Calculated properties

Crystal  Space group  Theory  Remark  Result
SnHf3CGe3  P3m1  PBEsol  doubtful: it relaxed to a cell whose proportions differ from the given one's by over 8%  unit cell volume (Z = 1) 188.9 Å³; volume per atom 23.61 Å³
Ca₄CoO₆  R3̄c  r²SCAN+U  -  unit cell volume (hexagonal axes, 66 atoms) 796.0 Å³
Ge₅SSe₂Te₂  P1  r2SCAN  -  unit cell volume 507.9 Å³; number of formula units Z 2; volume per atom 25.39 Å³
CoNi₂Zn  I4/mmm  r2SCAN  -  unit cell volume 89.69 Å³; number of atoms in the cell 8; volume per atom 11.21 Å³
Nb5Mo  Cmmm  r²SCAN+rVV10  -  unit cell volume (12 atoms) 208.9 Å³
Mg₂ZrTiO₆  Amm2  PBE  -  unit cell volume 277.9 Å³; number of formula units Z 2
BeAl₇Ta₁₆O₄₈  Cmmm  r2SCAN  -  unit cell volume 1534 Å³; number of formula units Z 2
Ba2MnO3  P-3m1  PBEsol  -  unit cell volume (6 atoms) 101.2 Å³
GeSeS  Pnna  vdW-DF-cx  -  unit cell volume 281.9 Å³; number of formula units Z 4
Cu2ZnRuO4  C2/c  r2SCAN  -  unit cell volume 367.0 Å³; number of formula units Z 4
ErNiSn  Pnma  PBE  -  unit cell volume (12 atoms) 239.8 Å³
YBiSnO₆  P321  r²SCAN+rVV10  -  unit cell volume 356.7 Å³; number of atoms in the cell 27